First-principles data

[PET-OMAD-S (machine-learned potential)] GaAl₇N₄As₄ (R3m): bulk modulus = 100 GPa
[r2SCAN+rVV10] C₁₀H₁₀BrNS (P1̄): bulk modulus = 12 GPa
[r2SCAN+rVV10] KCeGeSe₄ (P2₁): bulk modulus = 24 GPa
[r2SCAN] Zr₆ZnBi intermetallic (Pm3̄): bulk modulus = 100 GPa
[r2SCAN] HfV₂Ga₄ intermetallic (I4/mmm): bulk modulus = 129 GPa
[r2SCAN] LuAg2 (I4/mmm): bulk modulus = 92 GPa
[r2SCAN] strontium platinum zinc silicide Sr₂Pt₄Zn₃Si (P4̄m2): bulk modulus = 106 GPa
[r2SCAN+rVV10] CaPdIn₄ intermetallic (Cmcm): bulk modulus = 65 GPa
[PBEsol] magnesium tin lead telluride MgSn₂PbTe₄ (P2/m), keeping the MgSn₂CdTe₄ lattice: bulk modulus = 59 GPa
[r2SCAN+U] nickel molybdenum oxide Ni₃Mo₂O₆ (C2/m): bulk modulus = 166 GPa
[r2SCAN+rVV10] manganese zirconium telluride Mn₂ZrTe₄ (C2/m): bulk modulus = 46 GPa
[r2SCAN+U] Mg2NiO3 (Immm): bulk modulus = 180 GPa
[r2SCAN] Ti₂Al₃Ir₃ intermetallic (R3̄m): bulk modulus = 191 GPa
[optB86b-vdW] CoP3 (Im-3): bulk modulus = 153 GPa; vs experimental value: bulk modulus 152 GPa (skutterudite)
[r2SCAN] TbWO₄Br (P1̄): bulk modulus = 47 GPa
[r2SCAN] titanium indium carbide Ti₄In₂C (Pnnm): bulk modulus = 112 GPa